Computed values

According to r2SCAN+rVV10, MgZnSe₂ (R3m) has a hole effective mass in the ab plane of 0.66 m_e and a hole effective mass along c of 2.2 m_e.
According to r2SCAN+rVV10, HgCd₂Se₃ (Cc) has a hole effective mass at 16° from the c* axis of 0.67 m_e, a valence-band hole effective mass at an angle of 16° to a of 0.73 m_e and a b-axis hole effective mass of 0.78 m_e.
According to r2SCAN, Ba₂LaV₃O₁₁ (P2₁/c) has a b-axis hole effective mass of 6.0 m_e, a hole effective mass along [100] of 15 m_e and a m_h* (⊥ ab plane) of 17 m_e.
At the r2SCAN+rVV10 level, Cs₃Na₂I₅ (Immm) shows a b-axis hole effective mass of 1.9 m_e, a hole effective mass along [100] of 2.8 m_e and a hole effective mass along c of 5.0 m_e.
According to r2SCAN, Rb₂Pu₃AsO₁₂ (P1) has a hole mass 5° off [11̄0] of 2.9 m_e, a hole mass 6° off [110] of 4.6 m_e and a hole effective mass at 8° from the c* axis of 24 m_e.
According to r2SCAN, TmBO₃ (C2/c) has a m_h* (⊥ ab plane) of 1.5 m_e, a b-axis hole effective mass of 7.1 m_e and a hole effective mass along [100] of 14 m_e.
At the r2SCAN level, RbHP₂O₆ (C2/c) shows a valence-band hole effective mass at an angle of 11° to the reciprocal axis a* of 3.7 m_e and a hole effective mass at 11° from the c axis of 40 m_e.
According to r2SCAN+rVV10, CsCuScCl₅ (C2/c) has a b-axis hole effective mass of 4.6 m_e, a valence-band hole effective mass at an angle of 10° to a of 7.2 m_e and a hole effective mass at 10° from the c* axis of 18 m_e.
According to r2SCAN+rVV10, C₁₅H₁₆O₂ (P2₁) has a b-axis hole effective mass of 8.4 m_e and a hole effective mass at 3° from the c axis of 21 m_e.
At the r2SCAN+rVV10 level, Al2Se5 (I4/m) shows a hole effective mass in the ab plane of 0.86 m_e and a hole effective mass along c of 2.2 m_e.
At the r2SCAN+rVV10 level, CaAl₂Te₄ (I422) shows a hole effective mass in the ab plane of 0.50 m_e and a hole effective mass along c of 0.70 m_e.
At the r2SCAN level, Pb₆B₁₀O₂₁ (P1̄) shows a valence-band hole effective mass at an angle of 11° to the reciprocal axis a* of 0.69 m_e, a m_h* (4° from b) of 2.5 m_e and a hole effective mass at 4° from the c* axis of 14 m_e.
According to r2SCAN+rVV10, Cs₂GeBr₅F (I4mm) has a hole effective mass in the ab plane of 0.96 m_e.
At the r2SCAN level, YBiSiO5 (Pbca) shows a hole effective mass along [100] of 5.7 m_e, a b-axis hole effective mass of 13 m_e and a hole effective mass along c of 14 m_e.
According to r2SCAN+rVV10, C₂₈H₁₆Cu₂F₈N₂O₁₀ (P1̄) has a m_h* (6° from b) of 8.5 m_e and a valence-band hole effective mass at an angle of 9° to a of 48 m_e.
According to r2SCAN+U, Li₂Ni₃O₆ (P1̄) has a valence-band hole effective mass at an angle of 18° to a of 1.4 m_e, a m_h* (22° from b*) of 3.1 m_e and a hole mass 15° off [101̄] of 5.6 m_e.
At the r2SCAN level, scheelite-type NaLaMo₂O₈ (I4̄) shows a hole effective mass in the ab plane of 2.6 m_e and a hole effective mass along c of 20 m_e.
According to r2SCAN+rVV10, HgCd₂S₃ (Cmc2₁) has a b-axis hole effective mass of 0.97 m_e, a hole effective mass along [100] of 0.98 m_e and a hole effective mass along c of 1.4 m_e.
At the r2SCAN+rVV10 level, C₁₀H₆O₂N₂F₆ (P1̄) shows a valence-band hole effective mass at an angle of 8° to the reciprocal axis a* of 3.6 m_e and a m_h* (8° from b) of 4.7 m_e.
According to r2SCAN, FrIn(SO₄)₂ (C2/m) has a b-axis hole effective mass of 2.9 m_e and a valence-band hole effective mass at an angle of 2° to a of 6.0 m_e.
At the r2SCAN+rVV10 level, C₂₈H₂₄HgN₂O₂S₂ (P1̄) shows a valence-band hole effective mass at an angle of 4° to a of 4.9 m_e and a m_h* (8° from b) of 14 m_e.
At the r2SCAN+rVV10 level, Tl₂PbHfS₄ (C2/c) shows a valence-band hole effective mass at an angle of 5° to the reciprocal axis a* of 0.25 m_e, a b-axis hole effective mass of 0.51 m_e and a hole effective mass at 5° from the c axis of 0.64 m_e.
According to r2SCAN, Y2MgPtO6 (R3) has a hole effective mass in the ab plane of 2.5 m_e and a hole effective mass along c of 2.3 m_e.
According to r2SCAN, monoclinic SiP2O7 (P21/c) has a hole effective mass along [100] of 3.1 m_e and a b-axis hole effective mass of 45 m_e.